DFT results

When Re3B [Cmcm] is calculated with BEEF-vdW, the unit cell volume is 200.5 Å³, the number of atoms in the cell is 16 and the volume per atom is 12.53 Å³.
We ran r2SCAN on Mg6Sc2O9 [P-31m] and found that its unit-cell volume is 173.9 Å³ and its number of formula units Z is 1.
When HfTa3Si4 [Pmmm] is calculated with PBEsol, the unit cell volume is 126.1 Å³ and the number of formula units Z is 1.
When Zn4S3Se [P3m1] is calculated with Stillinger-Weber (force field), the unit cell volume is 329.6 Å³ and the number of atoms in the cell is 16.
When baddeleyite-type TaNO is calculated with PET-OMat-S (machine-learned potential), the cell volume V (Z = 4) is 130.4 Å³.
We ran r2SCAN+U on MnFeO3 [Ibca] and found that its cell volume (Z = 16) is 843.2 Å³.
When RbLi2BiCl6 [R-3] is calculated with r2SCAN, the unit cell volume (hexagonal axes) is 904.6 Å³ and the number of formula units Z is 3.
We ran r2SCAN on AgBe8Sn3Si4As16 [I-4] and found that its unit cell volume (64 atoms) is 1303 Å³ and its volume per atom is 20.36 Å³.
We ran r2SCAN on Ti6AuIn [Pm-3] and found that its cell volume (8 atoms) is 137.4 Å³.
We ran PBEsol on MgCd2Zn4Te7 [R3m] and found that its unit-cell volume (hexagonal axes) is 1278 Å³, its number of formula units Z is 3 and its volume per atom is 30.44 Å³.
When CaCo2Ga3Al6 [P6/mmm] is calculated with PBE, the unit cell volume is 208.2 Å³, the number of atoms in the cell is 12 and the volume per atom is 17.35 Å³.
When Ca3YLu2Rh6 [Cmmm] is calculated with r2SCAN, the volume of the conventional unit cell is 464.6 Å³ and the number of formula units Z is 2.
When InGaTe2 [P-3m1] is calculated with PET-OMat-S+D3(BJ) (machine-learned potential), the volume of the conventional unit cell is 260.3 Å³ and the number of formula units Z is 2.
We ran revPBE on HfGeSi [F222] and found that its unit cell volume (Z = 8) is 419.0 Å³ and its volume per atom is 17.46 Å³.
We ran MACE-MPA-0 (machine-learned potential) on Cd2SnGeO6 [R3] and found that its conventional cell volume (hexagonal axes) is 352.9 Å³ and its number of atoms in the cell is 30.
We ran r2SCAN+U on Ni2MnGeO6 [P-1] and found that its volume of the unit cell (20 atoms) is 205.4 Å³.